We ran the Boltzmann equation for a metal (on r²SCAN's electron-phonon coupling, with PBEsol's spin-orbit correction) on ZnHf2N [#63] and found that its electron MFP at room temperature (r²SCAN, incl. SOC correction if any) is 3.6 nm, its phonon contribution to the electrical resistivity at room temperature at the r2SCAN level, with any spin-orbit coupling (SOC) correction included is 65.40 μΩ cm, its r2SCAN resistivity of a square wire of width 8 nm at room temperature, including any spin-orbit correction is 50.2 μΩ cm, its electron transport relaxation time τtr at room temperature (Drude model, r2SCAN, incl. any SOC correction) is 6.6 fs, its ratio of the resistivity along the least conductive direction to that along the most conductive is 2.26 and its phonon-limited resistivity along the most conductive direction at room temperature is 42.13 μΩ cm. When orthorhombic barium disilicide [#62] (absolute temperature 600 K) is calculated with r2SCAN, the κL along a is 0.71 W/mK, the κL,b is 0.84 W/mK and the κph ∥ c is 0.78 W/mK. When Heusler AlTiZr2 is calculated with r2SCAN, the Zr RMS displacement per axis at 0 K is 0.039 angstrom, the Ti RMS displacement per axis at 0 K is 0.050 angstrom and the Al RMS displacement per axis at 0 K is 0.055 angstrom. We ran HSE06 on an oxygen monovacancy in titanite-type AlCaSiO4F (8f (0.2, 0.43, 0.91)) (remark: further charges may be stable) and found that its transition level (+2/0) above Ev is 3.97 eV and its transition level (+2/0) below Ec is 3.30 eV. When a neutral boron monovacancy in Ni3MgB2 [#181] (boron-rich environment) is calculated with r2SCAN, the unrelaxed E_form is 1.97 eV and the net magnetic moment change Δμ is 0.0 μB. We ran r²SCAN+rVV10 with HSE06 band edges on a strontium monovacancy in BiSr3N [#221] (Δμ at the growth limit of lowest defect ΔHf) (remark: further charges may be stable) and found that its ΔEf(q = +1) with the Fermi energy at the VBM is 2.50 eV, its ΔEf(q = -1) with the Fermi energy at the VBM is 2.53 eV and its ΔEf(q = -2) with the Fermi energy at the VBM is 2.56 eV. We ran r²SCAN+rVV10 on BeTl2SiTe4 [#121] and found that its Te 5p electron count per atom (filled states) is 4.2 and its barycentre of the filled part of the Te 5p band referenced to the valence band edge Ev is -2.16 eV. When PdAu2AgIn [P3m1] is calculated with PET-OMat-S (machine-learned potential), the min. optical phonon freq. at Γ (imag. as negative) is 60.32 cm-1. We ran r2SCAN on MoSrN3 [#1] and found that its mean atomic volume is 14.3 Å³/atom. We ran r²SCAN with hybrid band edges on the Nb2Ti2O9–4H-SiC interface (remark: a learned potential made the glass) and found that its hole barrier height is 2.16 eV. When Y8CP3Te4 [#166] is calculated with r²SCAN+rVV10, the reflectance at 450 nm is 30 %, the reflectance at 550 nm is 31 %, the reflectance at 633 nm is 31 % and the reflectance at 650 nm is 31 %. We ran r²SCAN+rVV10 on C15H14Br2O4 [#2] and found that its electron DOS effective mass is 11 m0, its effective density of states in the conduction band at room temperature is 8.6e+20 cm^-3, its energy separation to the next conduction band is 0.20 eV, its effective mass of holes is 18 m0, its valence band DOS mass is 11 m0 and its effective density of states for holes at room temperature is 9.2e+20 cm^-3.